Simulation summary

According to DFT (r2SCAN), Sc<sub>6</sub>IrGa<sub>2</sub> in Immm has a ħω_p of 1.82 eV, a root-mean-square Fermi velocity of 2.29 ×10⁵ m/s, an electrical resistivity times electron MFP of 38.5 ×10⁻¹⁶ Ω m², a minimum plasma frequency of 0.96 eV, a largest principal plasma frequency of 2.26 eV and a ρλ product along the best axis of 25.5 ×10⁻¹⁶ Ω m².
According to DFT (r2SCAN), Y<sub>2</sub>MgRu<sub>2</sub> in C2/c has a ħω_p of 2.90 eV, a root-mean-square Fermi velocity of 3.26 ×10⁵ m/s, an electrical resistivity times electron MFP of 20.6 ×10⁻¹⁶ Ω m², a minimum plasma frequency of 1.87 eV, a largest principal plasma frequency of 3.63 eV and a ρλ product along the best axis of 13.8 ×10⁻¹⁶ Ω m².